| Formula | Space group | Case | Functional | Remark | Result |
|---|---|---|---|---|---|
| intermetallic Sc3Fe2Co7 | R-3m, No. 166 | - | r²SCAN | - | average volume per atom 13.5 A^3/atom |
| SnSiGe2 | Pm, No. 6 | +1% uniaxial strain parallel to [010] | r²SCAN | - | lowest zone-center optical phonon frequency (negative if imaginary) 50.53 cm⁻¹ |
| C9H10CeNO12 | P-1 | - | r2SCAN+rVV10 | - | ΔE_hull 106 meV atom⁻¹; cohesive energy per atom 5.19 eV/atom; ρ 2.50 g/cm³ |
| lithium iridium silver hydride (LiIrAg2H6) | P-3m1, No. 164 | - | r²SCAN | - | average volume per atom 12.2 A^3/atom |
| SnGe2Si5 | I-42m, No. 121 | - | PET-OMAD-S (machine-learned potential) | without LO-TO splitting | highest Γ-point phonon frequency 473 cm⁻¹ |
| P63/mmc LaSeF (0001)/R-3m Bi2GeTe4 (0001) stack | - | - | r2SCAN+rVV10 with HSE06 band edges | - | barrier height for holes going from LaSeF to Bi2GeTe4 -1.44 eV |
| intermetallic Ti6IrPd | Pm-3, No. 200 | point defect Cu_{Ir}, substituted fraction x = 1/4 | r2SCAN+rVV10 | - | substitution energy E_sub 2.02 eV |
| iridium sulfide (Ir2S3) | R-3c, No. 167 | - | r²SCAN | - | rms displacement of Ir along c at 298 K 0.054 Å; r.m.s. amplitude of thermal vibration of Ir transverse to the c-axis at T = 298 K 0.051 Å; rms displacement of S along c at 298 K 0.061 Å; r.m.s. amplitude of thermal vibration of S transverse to the c-axis at T = 298 K 0.057 Å |
| intermetallic Pt5Ga | Cmmm, No. 65 | - | r²SCAN | - | DOS(EF) 0.88 per eV per atom |
| lanthanum bismuth nitride (La7Bi3N2) | I4/mmm, No. 139 | - | r2SCAN+rVV10 | - | DOS at EF with SOC 0.83 per eV per atom |
| CsMnF4·2H2O | C2/c, No. 15 | - | r2SCAN+U | - | main component Vzz of the EFG tensor at Cs 5.73 ×10²¹ V/m²; Cs quadrupolar asymmetry parameter ηQ 0.05; unsigned quadrupole coupling constant (QCC) of Cs 0.475 MHz; highest Cs NQR frequency 0.102 MHz; main component Vzz of the EFG tensor at Mn -4.98 ×10²¹ V/m²; Mn quadrupolar asymmetry parameter ηQ 0.06 |
| ruthenium iridium oxide (RuIrO4) | I41md, No. 109 | (101) slab, Ru-terminated, with O and IrO2 beneath | r²SCAN | - | E_vac − EF 4.12 eV |